| crystal | symmetry | functional | result |
|---|---|---|---|
| LiInGeS4 | I-4, tetragonal | DFT-PBEsol | modulus of rigidity (Hill average) 12.77 GPa; E_VRH 33.13 GPa; single-crystal elastic constant C11 40.59 GPa; single-crystal elastic constant C12 13.28 GPa; single-crystal elastic constant C13 25.46 GPa |
| Sr2RhSi | Amm2 | DFT-r2SCAN | width of the energy range where the principal components of Re ε differ in sign 0.52 eV; avg. Im ε_inter for λ from 800 to 2500 nm 17 |
| Ta2W | I4/mmm, tetragonal | DFT (LDA) | V/N 16 Å^3/atom |
| Ti2N2O | C2/m | DFT-HSE06 | computed band gap 1.6 eV |